DFT results

Within DFT (r2SCAN), Sr2AgBiO6 in P2_1/c (at 300 K) is found to have a lattice thermal conductivity of 4.6 W/(m K), an isotopically pure lattice thermal conductivity of 4.6 W/(m K), a lattice thermal conductivity in 100 nm grains of 3.1 W/(m K), a lattice thermal diffusivity of 2.0 mm²/s, an isochoric heat capacity of 2.28 MJ/(m³ K) and a heat capacity weighted anharmonic linewidth percent of frequency of 2.6. ordered In0.5Al0.5Se(100) in P-1 (9.9 Å film) was studied in WC, where its surface electron affinity equals 3.62 eV. Sr2HfIrO6 in C2/m (at 10 GPa) was studied in DFT (r2SCAN), where its density of states within about 0.2 eV of the Fermi level equals 0.335 states/eV per atom, its spin polarisation near the Fermi level equals -88.98 % and its largest spin moment on one atom equals 0.621 μB. Within hybrid DFT (HSE06), type-VIII clathrate Sn is found to have an energy of formation of 0.07 eV per atom. Experimentally, Sn (grey, Fd-3m) has a formation enthalpy of -2.1 kJ/mol (298 K). Ba3In4Bi2 in C2/m was studied in r2SCAN+rVV10, where its reflectance (450 nm) equals 52 %, its reflectance (550 nm) equals 51 %, its reflectance (633 nm) equals 50 % and its reflectance (650 nm) equals 50 %. Within DFT (r2SCAN), Na4CrO5 in I4 is found to have a density of 3.13 g/cm³, an energy above competing phases of 34 meV/atom and a cohesive energy of 4.02 eV/atom. Within hybrid DFT (HSE06), Zr4N2O5 in I4cm (-2% biaxial strain in the (110) plane) is found to have a calculated band gap of 3.56 eV. Within r2SCAN+rVV10, alpha-Hg2MoO4 in C2/c is found to have a shear modulus of 19.0 GPa, a Young's modulus of 52.1 GPa, a Poisson ratio of 0.37, a density of 8.35 g/cm³, a hydrostatic bulk modulus of 52.7 GPa and a universal anisotropy index of 5.0. Within r2SCAN+U+rVV10, Co(H2SeO3)2Cl2·2H2O in P2_1/c is found to have an energy above hull of 0.0 meV/atom and a density of 3.04 g/cm³. N on O's site in Bi6WO12 in R-3 (site 18f at 0.04 0.17 0.88) was studied in r2SCAN+rVV10 with HSE06 band edges, where its emission width at 300 K (electron capture at charge 0) equals 0.60 eV. Within hybrid DFT (HSE06), NiCoAs2S2 in P2_1 is found to have a calculated gap of one spin of 2.26 eV. Within DFT (r2SCAN), Mg2Au in P-62m is found to have a states at the Fermi level per eV per atom of its element (Au 5d) of 0.029. Within r2SCAN+U, Bi2FePd3O8 in P-1 (at 600 K) is found to have a frequency below which heat is carried in 100 nm grains (50%) of 62 cm-1 and a frequency below which heat is carried in 100 nm grains (90%) of 255 cm-1. Within DFT (r2SCAN), PdCu4Zn4 in I4/mmm is found to have an interband ε2 (3 eV) of 10 and an interband ε2 (5 eV) of 6.1. CaNi4O8 in R-3m was studied in PBEsol+DMFT, where its largest lasting moment of a d shell in the paramagnet equals 1.771 μB and its largest instantaneous moment of a d shell equals 1.838 μB. Within r2SCAN-L, PbB2O4 in Cccm is found to have an onset of strong absorption (10 per μm) of 3.370 eV, a reflectance at 589 nm of 12.31 %, a refractive index at 589 nm of 2.081, an extinction coefficient at 589 nm of 0.000, a refractive index at 193 nm of 2.361 and an extinction coefficient at 193 nm of 1.030. hexagonal Pd2Si was studied in LAK, where its energy of formation equals -0.54 eV per atom. When it is measured, the formation enthalpy is -240 kJ/mol (298 K). C11H15NO5 in P-1 was studied in r2SCAN+rVV10, where its hole mass (along b) equals 1.7 m_e. Within DFT (r2SCAN), Pb4Zr3TiO12 in P1 is found to have a distance to the next valence band of 0.43 eV. In4Bi3(100) in I-43d was studied in DFT (r2SCAN) (remark: perhaps lowered by a distortion), where its surface energy equals 0.36 J/m². CsLiPuCl5 in C2/c was studied in r2SCAN+U, where its quadrupole coupling size (Li) equals 0.023 MHz and its highest NQR line (Li) equals 0.013 MHz. The (11-20) surface of 2H-AgFeO2 in P63/mmc (ending in half a plane of AgFeO2 over AgFeO2) was studied in r2SCAN+U, where its moment within spheres of topmost atoms (Fe) equals 3.72 μB. Ba3Sb2 in P-3m1 was studied in r2SCAN+rVV10, where its bulk over shear modulus equals 2.13, its longitudinal sound speed equals 3.09 km/s, its transverse sound speed equals 1.66 km/s, its mean sound speed equals 1.85 km/s, its Debye temperature equals 156 K and its minimum lattice thermal conductivity equals 0.29 W/(m K). Within DFT (r2SCAN), Zr3SnO8 in P2 is found to have a bulk modulus of 155 GPa.